Calculated properties

## Ti2Co3Zn in P-3m1
PBEsol+DMFT results
coefficient of the T-linear term in the electronic heat capacity: 18.156 mJ/(mol K²)

## Al2AgTi in P4/mmm, No. 123
GGA-PBEsol results
lowest ω_opt(Γ) (< 0 if imaginary): 97.92 cm⁻¹
isotropically averaged linear thermal expansion coefficient (TEC) at 300 K: 12.57 10⁻⁶/K
mean Gruneisen parameter ⟨γ⟩ (300 K): 1.819
isobaric heat capacity at 300 K: 94.72 J/(mol K)
S_298.15: 117.68 J/(mol K)

## Sc6BiSe5 in C2/m, No. 12
r²SCAN results
hull distance: 54 meV atom⁻¹
cohesive energy (E_coh): 4.87 eV/atom
total DOS at the Fermi energy: 0.54 per eV per atom
γ_band: 15.2 mJ/(mol K²)
density: 5.63 g/cm3
E_form (SOC): -1.612 eV/atom

## Co3La2As4 in P-4m2, No. 115
r²SCAN results
hull distance: 93 meV atom⁻¹
cohesive energy (E_coh): 4.54 eV/atom
total DOS at the Fermi energy: 0.41 per eV per atom
γ_band: 8.82 mJ/(mol K²)
density: 7.49 g/cm3

## ScHf2TaCo8 in R3m
r²SCAN results
hull distance: 50 meV atom⁻¹
cohesive energy (E_coh): 5.42 eV/atom
total DOS at the Fermi energy: 0.52 per eV per atom
γ_band: 14.8 mJ/(mol K²)
density: 10.91 g/cm3
E_form (SOC): -0.212 eV/atom

## Rh2YSi2 in I4/mmm, No. 139
r²SCAN results
vibrational contribution to the entropy at 50 K: 7.5 J/(mol K)
vibrational contribution to the entropy at 100 K: 34.5 J/(mol K)
vibrational contribution to the entropy at 200 K: 89.5 J/(mol K)
vibrational contribution to the entropy at 298 K: 131.5 J/(mol K)
vibrational contribution to the entropy at 600 K: 213.0 J/(mol K)
vibrational contribution to the entropy at 1000 K: 275.5 J/(mol K)

## In2MnSeS3 in P1, No. 1
r2SCAN+rVV10 results
heat capacity at constant volume (50 K): 55.3 J/(mol K)
heat capacity at constant volume (100 K): 102.2 J/(mol K)
heat capacity at constant volume (200 K): 147.0 J/(mol K)
heat capacity at constant volume (298 K): 161.0 J/(mol K)
heat capacity at constant volume (600 K): 170.8 J/(mol K)
heat capacity at constant volume (1000 K): 173.6 J/(mol K)

## IrTi6C4 in Cmcm, No. 63
r²SCAN results
hull distance: 36 meV atom⁻¹
cohesive energy (E_coh): 6.91 eV/atom
total DOS at the Fermi energy: 0.26 per eV per atom
γ_band: 6.8 mJ/(mol K²)
density: 6.69 g/cm3
E_form (SOC): -0.933 eV/atom